Simulation summary

Ba1 Fe2 O5 Y1 (P4/mmm, #123)
functional: r²SCAN+SOC
magnetic anisotropy constant K: -1.93 MJ/m³
anisotropy energy E_ani: -0.70 meV per magnetic atom

Hf6P2S (C2/m)
functional: r2SCAN meta-GGA
mean atoms-in-molecules (AIM) charge on Hf: 0.94 e
mean atoms-in-molecules (AIM) charge on P: -1.98 e
mean atoms-in-molecules (AIM) charge on S: -1.69 e

Cu2 Hf1 P2 (P-3m1, #164)
functional: r2SCAN meta-GGA
interband imaginary permittivity ε″ at 0.5 eV: 12
interband imaginary permittivity ε″ at 0.75 eV: 19
interband imaginary permittivity ε″ at 1 eV: 24
interband imaginary permittivity ε″ at 1.25 eV: 22
interband imaginary permittivity ε″ at 1.5 eV: 18
interband imaginary permittivity ε″ at 2 eV: 14

Ca5 In1 Sn4 (P4/mmm, #123)
functional: r2SCAN meta-GGA
bulk modulus B0: 42 GPa